We ran r²SCAN+SOC on TiZr8 (P6/mmm, #191) and found that its theoretical energy gap is 0.00 eV.
When NbNi2 (Cmcm, #63) (under biaxial strain of +1.6% in the (001) plane) is calculated with DFT (PBEsol), the lowest optical-branch frequency at the BZ center (negative for an imaginary mode) is 83.59 cm-1.
When K4Ta2S11 (P-1, #2) is calculated with HSE06 hybrid DFT, the theoretical energy gap is 2.61 eV.
When 1T-PdSe2 ([0001]–[1-100] shear strain: +2.25%) is calculated with HSE06 hybrid DFT, the lowest optical-branch frequency at the BZ center (negative for an imaginary mode) is 143.5 cm-1.
We ran r²SCAN+rVV10 with HSE06 band edges on the orthorhombic AlGaN2 (010) [wurtzite (10-10)]/cuprite Cu2O (111) heterojunction and found that its VBO (AlGaN2 − Cu2O) is -1.13 eV and its CBO (AlGaN2 − Cu2O) is 1.30 eV.
When V2Al (Cmcm, #63) is calculated with DFT (PBEsol), the intrinsic resistivity at 300 K is 57.0 μΩ cm.
When GdNi5 (P6/mmm) is calculated with r2SCAN meta-GGA, the electric field gradient (EFG) Vzz at gadolinium nuclei is 12.1 ×10²¹ V/m², the Gd-site field-gradient asymmetry parameter is 0.00, the magnitude of the Gd quadrupole coupling constant is 370 MHz and the highest Gd NQR frequency is 185 MHz.
We ran r2SCAN meta-GGA on LaH(CN2) (P2_1/m, #11) and found that its electric field gradient (EFG) Vzz at hydrogen nuclei is -0.29 ×10²¹ V/m², its H-site field-gradient asymmetry parameter is 0.67, its magnitude of the H quadrupole coupling constant is 0.020 MHz and its highest H NQR frequency is 0.018 MHz.